{"compound": "orthorhombic Cs2KTlSb2", "space_group": "Ibam, No. 72", "method": "r2SCAN+rVV10", "mean Bader charge (Cs) [e]": 0.70, "mean Bader charge (K) [e]": 0.72, "mean Bader charge (Tl) [e]": 0.06, "mean Bader charge (Sb) [e]": -1.09}
{"compound": "monoclinic Sc4Ta2Al3C3", "space_group": "C2/c, No. 15", "method": "r²SCAN", "mean Bader basin volume (Sc) [Å³]": 10.8, "mean Bader basin volume (Ta) [Å³]": 16.0, "mean Bader basin volume (Al) [Å³]": 25.3, "mean Bader basin volume (C) [Å³]": 14.6}
{"compound": "triclinic Sr2Sc2(B2O5)(BO3)2", "space_group": "P-1, No. 2", "method": "r²SCAN", "distance to the next valence band [eV]": 0.18}
{"compound": "trigonal GdErO2Se", "space_group": "P3m1, No. 156", "method": "r²SCAN", "mean electron effective mass [m_e]": 0.89}
{"compound": "hexagonal HfZr2B6", "space_group": "P6/mmm, No. 191", "method": "r²SCAN", "nearest neighbours (B–B) [Å]": 1.82, "nearest neighbours (Hf–B) [Å]": 2.53, "nearest neighbours (Zr–B) [Å]": 2.54}
{"compound": "HZO (HfZrO4)", "space_group": "Pc, No. 7", "system": "nearest-neighbor Si_Hf–Al_Zr pair, an ordered alloy", "method": "HSE06", "net spin moment (charge 0) [μB]": 1, "net spin moment (charge -1) [μB]": 0}
{"compound": "tetragonal Lu5Sn3O", "space_group": "I4/mcm, No. 140", "method": "r²SCAN", "electrons per atom (filled shells, Sn 5p)": 3.2, "band centre from the Fermi level (filled shells, Sn 5p) [eV]": -2.52, "electrons per atom (filled shells, O 2p)": 4.8, "band centre from the Fermi level (filled shells, O 2p) [eV]": -6.45}
{"compound": "rhombohedral MgB9N", "space_group": "R-3m, No. 166", "method": "r2SCAN + spin-orbit coupling", "undoped Seebeck coefficient with scattering by density of states (900 K) [μV/K]": -745}